crystal, space group, theory, result
LaNiIO6, P312, r2SCAN meta-GGA, first-neighbor distance r(I–O) 1.89 Å; first-neighbor distance r(Ni–O) 2.05 Å; first-neighbor distance r(La–O) 2.44 Å
CoTiTe₄, "P2/m, No. 10", r2SCAN+rVV10, first-neighbor distance r(Co–Te) 2.57 Å; first-neighbor distance r(Ti–Te) 2.72 Å
Na₃Ag₃W₂O₆F₆, "R3̄, No. 148", r2SCAN meta-GGA, first-neighbor distance r(W–O) 1.78 Å; first-neighbor distance r(W–F) 2.07 Å; first-neighbor distance r(Ag–O) 2.27 Å; first-neighbor distance r(Na–F) 2.29 Å
KLi₂TlF₆, "R3, No. 146", r2SCAN meta-GGA, first-neighbor distance r(Li–F) 1.89 Å; first-neighbor distance r(Tl–F) 2.16 Å; first-neighbor distance r(K–F) 2.54 Å
Ag₃Bi, "P6₃/mmc, No. 194", r2SCAN meta-GGA, shortest Ag–Ag bond length 2.92 Å; first-neighbor distance r(Ag–Bi) 3.09 Å
CsLiCeS3, P21/m, r2SCAN+rVV10, first-neighbor distance r(Li–S) 2.42 Å; first-neighbor distance r(Ce–S) 2.63 Å; first-neighbor distance r(Cs–S) 3.56 Å
Tb₃Cu₃Sb₄, "I4̄3d, No. 220", r2SCAN meta-GGA, first-neighbor distance r(Cu–Sb) 2.65 Å; first-neighbor distance r(Tb–Cu) 2.93 Å
TiTaAlC, "P3̄m1, No. 164", r2SCAN meta-GGA, first-neighbor distance r(Ti–C) 2.11 Å; first-neighbor distance r(Ta–C) 2.17 Å; first-neighbor distance r(Ta–Al) 2.86 Å
Ca₃Cr₂Ti₃O₁₂, "Ia3̄d, No. 230", r2SCAN+U, first-neighbor distance r(Ti–O) 1.82 Å; first-neighbor distance r(Cr–O) 2.00 Å; first-neighbor distance r(Ca–O) 2.41 Å
SrAgTe₂, "I4/mmm, No. 139", r2SCAN+rVV10, first-neighbor distance r(Ag–Te) 2.91 Å; shortest Te–Te bond length 3.26 Å; first-neighbor distance r(Sr–Te) 3.33 Å
Rb₃NaCe₃Se₈, "R3̄m, No. 166", r2SCAN+rVV10, first-neighbor distance r(Ce–Se) 2.83 Å; first-neighbor distance r(Na–Se) 3.03 Å; first-neighbor distance r(Rb–Se) 3.40 Å
NiOF₃, "P1̄, No. 2", r2SCAN+U+rVV10, shortest O–O bond length 1.15 Å; first-neighbor distance r(Ni–F) 1.73 Å
C₂H₄K₂N₂O₅, "P2₁/c, No. 14", r2SCAN+rVV10, first-neighbor distance r(O–H) 0.98 Å; first-neighbor distance r(C–H) 1.09 Å; first-neighbor distance r(C–O) 1.25 Å; shortest N–N bond length 1.29 Å; first-neighbor distance r(O–N) 1.29 Å; first-neighbor distance r(K–O) 2.67 Å
NaAgMnTe₃, "P2₁/m, No. 11", r2SCAN+rVV10, first-neighbor distance r(Ag–Te) 2.76 Å; first-neighbor distance r(Mn–Te) 2.77 Å; first-neighbor distance r(Na–Te) 3.29 Å
AlTe, "R3̄m, No. 166", r2SCAN+rVV10, shortest Al–Al bond length 2.55 Å; first-neighbor distance r(Al–Te) 2.68 Å
La8Ru2Zn, C2/m, r2SCAN meta-GGA, first-neighbor distance r(La–Ru) 2.60 Å; first-neighbor distance r(Ru–Zn) 2.64 Å
LaCuGa, "P6̄m2, No. 187", r2SCAN meta-GGA, first-neighbor distance r(Cu–Ga) 2.58 Å; first-neighbor distance r(La–Ga) 3.17 Å; first-neighbor distance r(La–Cu) 3.20 Å
CaLa₄Sn₁₅, "P4/mmm, No. 123", r2SCAN meta-GGA, first-neighbor distance r(Ca–Sn) 3.34 Å; shortest Sn–Sn bond length 3.34 Å; first-neighbor distance r(La–Sn) 3.38 Å
InMo₃S₃, "P6₃/m, No. 176", r2SCAN meta-GGA, first-neighbor distance r(Mo–S) 2.48 Å; first-neighbor distance r(In–S) 3.33 Å
ScNiCuIn, "F4̄3m, No. 216", r2SCAN meta-GGA, first-neighbor distance r(Ni–In) 2.73 Å; first-neighbor distance r(Sc–Cu) 2.73 Å; first-neighbor distance r(Sc–Ni) 2.73 Å
Hg₃Ni₃PdO₈, "C2/m, No. 12", r2SCAN+U, first-neighbor distance r(Pd–O) 2.01 Å; first-neighbor distance r(Hg–O) 2.03 Å; first-neighbor distance r(Ni–O) 2.06 Å
PtRhSe₄, "P2/m, No. 10", r2SCAN+rVV10, first-neighbor distance r(Rh–Se) 2.47 Å; first-neighbor distance r(Pt–Se) 2.51 Å
MgCo₂Sn₄, "R3̄m, No. 166", r2SCAN meta-GGA, first-neighbor distance r(Co–Sn) 2.62 Å; first-neighbor distance r(Mg–Co) 2.72 Å
Sr₃In₂P₄, "Pnnm, No. 58", r2SCAN+rVV10, first-neighbor distance r(In–P) 2.57 Å; first-neighbor distance r(Sr–P) 3.01 Å